## yttrium tin sulfide YSn₃S₆ (P2₁/m), 119Sn Mössbauer parameters
r2SCAN meta-GGA results
average isomer shift relative to CaSnO₃ or SnO₂: 2.38 mm/s

## La-Zn-Sn compound La₅Zn₂Sn₅ (C2/m), 119Sn Mössbauer parameters
r2SCAN meta-GGA results
average isomer shift relative to CaSnO₃ or SnO₂: 1.93 mm/s